Computed values

HfSbTa (space group I4/mmm) | DFT-r2SCAN | minimum Hf–Sb interatomic distance 2.90 angstrom | closest Ta–Ta contact distance 2.91 angstrom
Y6BSe5 (space group C2/m) | DFT-r2SCAN | minimum Y–B interatomic distance 2.60 angstrom | minimum Y–Se interatomic distance 2.87 angstrom
HSeTeV (space group R3m) | r²SCAN+rVV10 | minimum V–H interatomic distance 1.94 angstrom | minimum V–Se interatomic distance 2.52 angstrom | minimum H–Te interatomic distance 2.66 angstrom
CGaRuY₂ (space group P4/mmm) | DFT-r2SCAN | minimum Ru–C interatomic distance 1.94 angstrom | minimum Y–C interatomic distance 2.47 angstrom | minimum Y–Ga interatomic distance 3.14 angstrom
brannerite O₆PuTi₂ | r²SCAN+U | minimum Ti–O interatomic distance 1.86 angstrom | minimum Pu–O interatomic distance 2.26 angstrom
LiTa2Ru3 (space group P4/mmm) | DFT-r2SCAN | minimum Ta–Ru interatomic distance 2.62 angstrom | minimum Li–Ru interatomic distance 2.63 angstrom
Li2SrSiS4 (space group I-42m) | DFT-r2SCAN | minimum Si–S interatomic distance 2.13 angstrom | minimum Li–S interatomic distance 2.47 angstrom | minimum Sr–S interatomic distance 3.09 angstrom
GeIrTm (space group Pnma) | DFT-r2SCAN | minimum Ir–Ge interatomic distance 2.53 angstrom | minimum Tm–Ge interatomic distance 2.92 angstrom
CaCuZn11 (space group C2/m) | DFT-r2SCAN | minimum Cu–Zn interatomic distance 2.52 angstrom | closest Zn–Zn contact distance 2.52 angstrom | minimum Ca–Zn interatomic distance 3.12 angstrom
Na3Fe(NH3)(CN)5·7H2O (space group P-1) | r²SCAN+rVV10 | minimum O–H interatomic distance 0.97 angstrom | minimum N–H interatomic distance 1.01 angstrom | minimum C–N interatomic distance 1.17 angstrom | minimum Fe–C interatomic distance 1.81 angstrom | minimum Na–O interatomic distance 2.25 angstrom
C12H20AuF6N4Sb (space group P-1) | r²SCAN+rVV10 | minimum H–C interatomic distance 1.08 angstrom | minimum N–C interatomic distance 1.35 angstrom | minimum Sb–F interatomic distance 1.89 angstrom | minimum N–Au interatomic distance 2.01 angstrom
AsHf₂ (space group Pnma) | DFT-r2SCAN | minimum Hf–As interatomic distance 2.68 angstrom
Cl₆Hg₃S₂Zr (space group P2₁/c) | r²SCAN+rVV10 | minimum Hg–S interatomic distance 2.40 angstrom | minimum Zr–Cl interatomic distance 2.47 angstrom
Au₃Mg₂Sc (space group P4/mmm) | DFT-r2SCAN | minimum Mg–Au interatomic distance 2.84 angstrom | minimum Sc–Au interatomic distance 2.90 angstrom
CGaScZr₂ (space group P4/mmm) | DFT-r2SCAN | minimum Sc–C interatomic distance 2.21 angstrom | minimum Zr–C interatomic distance 2.25 angstrom | minimum Zr–Ga interatomic distance 3.16 angstrom
B₃CrW₃ (space group Cmcm) | DFT-r2SCAN | closest B–B contact distance 1.86 angstrom | minimum Cr–B interatomic distance 2.13 angstrom | minimum W–B interatomic distance 2.31 angstrom
Rb4TlY3O8 (space group R-3m) | DFT-r2SCAN | minimum Y–O interatomic distance 2.31 angstrom | minimum Tl–O interatomic distance 2.36 angstrom | minimum Rb–O interatomic distance 2.86 angstrom
Fe₄Ga₉Sc₁₁ (space group Cmmm) | DFT-r2SCAN | minimum Sc–Fe interatomic distance 2.62 angstrom | minimum Fe–Ga interatomic distance 2.64 angstrom | minimum Sc–Ga interatomic distance 2.83 angstrom
MnPd₁₂Sb₃ (space group P4/mmm) | DFT-r2SCAN | minimum Pd–Sb interatomic distance 2.74 angstrom | minimum Mn–Pd interatomic distance 2.78 angstrom | closest Pd–Pd contact distance 2.78 angstrom
Ir2Te3 (space group Pbcn) | DFT-r2SCAN | minimum Ir–Te interatomic distance 2.62 angstrom
C10H12N2O3S (space group P-1) | r²SCAN+rVV10 | minimum H–N interatomic distance 1.02 angstrom | minimum C–H interatomic distance 1.08 angstrom | minimum O–N interatomic distance 1.23 angstrom | minimum C–O interatomic distance 1.31 angstrom | minimum C–N interatomic distance 1.35 angstrom | minimum C–S interatomic distance 1.67 angstrom
AlCu₆Zn (space group P-6m2) | DFT-r2SCAN | closest Cu–Cu contact distance 2.54 angstrom | minimum Cu–Al interatomic distance 2.57 angstrom | minimum Cu–Zn interatomic distance 2.57 angstrom
As₁₆Ca₁₁Si₉ (space group P1) | DFT-r2SCAN | minimum Si–As interatomic distance 2.31 angstrom | closest Si–Si contact distance 2.32 angstrom | minimum Ca–As interatomic distance 2.92 angstrom
Cu₆InSr₁₂ (space group Im-3) | DFT-r2SCAN | closest Cu–Cu contact distance 2.39 angstrom | minimum Sr–Cu interatomic distance 3.18 angstrom | minimum Sr–In interatomic distance 3.89 angstrom